Simulation summary

Calculations on AlB3N4 [P63mc, #186] with rev-vdW-DF2 (remark: doubtful: it includes the strain energy of another functional's geometry) yield an excess enthalpy over a mechanical mixture of P63mc AlN and P63mc BN of 219.9 meV atom⁻¹.